First-principles data

[r2SCAN meta-GGA] Zr0.5Sc0.5B12 [Fm-3m], randomly mixed alloy: mean nearest neighbour distances (Zr–B) = 2.75 Å, mean nearest neighbour distances (Sc–B) = 2.75 Å
[r2SCAN+U] FeCO3 [C2/c]: mean on site force constant (Fe) = 153 N/m, mean on site force constant (C) = 881 N/m, mean on site force constant (O) = 396 N/m
[r2SCAN+rVV10] Ce2SiI2 [P-3m1]: nearest neighbours (Ce–Si) = 3.02 Å, nearest neighbours (Ce–I) = 3.26 Å
[r2SCAN meta-GGA] Fe2CoPd3 [Cmmm]: field gradient Vzz (Fe) = -0.40 ×10²¹ V/m², field gradient's asymmetry (Fe) = 0.91, field gradient Vzz (Co) = -3.00 ×10²¹ V/m², field gradient's asymmetry (Co) = 0.77, quadrupole coupling size (Co) = 30.5 MHz, highest NQR line (Co) = 6.12 MHz
[r2SCAN meta-GGA] TmPd2Si2(001) [I4/mmm], terminated by half a plane of Tm over Si: outer atoms move out from slab middle (Tm) = -0.38 Å
[HSE06 hybrid DFT] AgOCN(001) [P21/m], terminated by O over C and N, from the bulk band edges: surface electron affinity = 3.9 eV
[r2SCAN with spin–orbit coupling] KLaTi2O6 [C2/c]: valence spin splitting = 0.00 meV, valence spin splitting coefficient α = 0.00 eV Å, conduction spin splitting = 0.00 meV, conduction spin splitting coefficient α = 0.00 eV Å
[r2SCAN meta-GGA] BaMg(CO3)2 [R-3c]: electron Frohlich coupling = 5.50, hole Frohlich coupling = 9.49, mean longitudinal polar phonon = 41 meV